{"compound": "Al2HgLi8", "space_group": "R-3m", "method": "DFT (r2SCAN)", "visible light transmittance of a 10 nm film [%]": 67, "width of the energy range where the principal components of Re ε differ in sign [eV]": 0.00, "mean imaginary dielectric constant ε₂ due to interband transitions at wavelengths of 800 to 2500 nm": 29}